First-principles data

Crystal, Symmetry, System, Theory, "Mean width of the phonons, as a share of their frequency, at 300 K by the Boltzmann equation in r2SCAN+U, with one element's mass changed [%]", "Share of the lattice thermal conductivity that is tunnelling between modes at 300 K by the Boltzmann equation in r2SCAN+U, with one element's mass changed [%]", "Share of the heat-carrying phonons' scattering that is by four-phonon collisions at 300 K by the Boltzmann equation in r2SCAN+U, with one element's mass changed [%]", "Free path beyond which half of the heat is carried at 300 K by the Boltzmann equation in r2SCAN+U, with one element's mass changed [nm]"
GdCuO₂, "R3̄m, #166", "temperature: 300, mass of: Gd, mass: 55.9", "Boltzmann equation in r2SCAN+U, with Gd's mass set to 55.9", 1.60, 1.00, 13.0, 89.2